Simulation summary

HSE06 gives Sr₂RhF₇ (P2₁/c) an ε∞ of 2.44, a refractive index n of 1.56, a birefringence Δn of 0.025, an optical reflectivity at photon energies below Eg of 0.048 and an electronic polarizability of 10.8 Å³ per formula unit. HSE06 gives Ba₂Cu₂FeF₁₂ (P1̄) an ε∞ of 5.09, a refractive index n of 2.26, a birefringence Δn of 1.511, an optical reflectivity at photon energies below Eg of 0.149 and an electronic polarizability of 31.1 Å³ per formula unit. r2SCAN and r2SCAN+rVV10 gives InPS₄ (C2/m) an ε∞ of 5.67, an ionic dielectric constant ε_ion of 4.65, a refractive index n of 2.38, a birefringence Δn of 0.407, an optical reflectivity at photon energies below Eg of 0.167 and an electronic polarizability of 19.9 Å³ per formula unit. As measured, InPS4 (I-4) has a refractive index of 2.3784 (at 577 nm, in the basal plane). r2SCANh predicts that InAl₂P₃ (Cc) has an ε∞ of 7.70, a lowest zone-centre optical mode frequency of 74 cm^-1 and a maximum zone-center phonon frequency with LO-TO splitting of 485 cm^-1. r2SCAN and r2SCAN+rVV10 predicts that Sr2ZnSb2 (Cmc21) has an ε∞ of 10.3, an ionic dielectric constant ε_ion of 6.18, a refractive index n of 3.20, a birefringence Δn of 0.111, an optical reflectivity at photon energies below Eg of 0.275 and an electronic polarizability of 28.6 Å³ per formula unit. HSE06 predicts that RbC2O2 (C2/m) has an ε∞ of 2.57, a refractive index n of 1.60, a birefringence Δn of 0.302, an optical reflectivity at photon energies below Eg of 0.054 and an electronic polarizability of 6.71 Å³ per formula unit. r2SCAN+U and HSE06 predicts that BaSrMnO4 (I4mm) has an ε∞ of 5.23, an ionic dielectric constant ε_ion of 27.9, a refractive index n of 2.29, a birefringence Δn of 0.123, an optical reflectivity at photon energies below Eg of 0.153 and an electronic polarizability of 13.5 Å³ per formula unit. r2SCAN and r2SCAN+rVV10 predicts that CsAuO (I4/mmm) has an ε∞ of 3.88, an ionic dielectric constant ε_ion of 3.05, a refractive index n of 1.97, a birefringence Δn of 0.225, an optical reflectivity at photon energies below Eg of 0.107 and an electronic polarizability of 9.13 Å³ per formula unit. HSE06 gives Ba₂MnIrO₆ (Fm3̄m) an ε∞ of 6.11, a refractive index n of 2.47, a birefringence Δn of 0.000, an optical reflectivity at photon energies below Eg of 0.180 and an electronic polarizability of 20.4 Å³ per formula unit. PBE0 predicts that Ca₃Zr₂O₇ (Cmcm) has an ε∞ of 3.74, a lowest zone-centre optical mode frequency of -142 cm^-1 and a maximum zone-center phonon frequency with LO-TO splitting of 797 cm^-1. r2SCAN and r2SCAN+rVV10 gives HgCd₄Se₅ (R3m) an ε∞ of 7.75, an ionic dielectric constant ε_ion of 4.63, a refractive index n of 2.78, a birefringence Δn of 0.087, an optical reflectivity at photon energies below Eg of 0.222 and an electronic polarizability of 47.1 Å³ per formula unit. r2SCAN+U and HSE06 predicts that Sr2MnTiO5 (Ima2) has an ε∞ of 4.31, an ionic dielectric constant ε_ion of 33.3, a refractive index n of 2.08, a birefringence Δn of 0.065, an optical reflectivity at photon energies below Eg of 0.122 and an electronic polarizability of 15.5 Å³ per formula unit.